PBEsol+DMFT at 600 K, paramagnetic run on Cu2Mg3O5 (space group C2) finished: largest instantaneous local moment along one axis by DMFT = 0.94 μB, paramagnet's largest lasting local moment along one axis by DMFT = 0.87 μB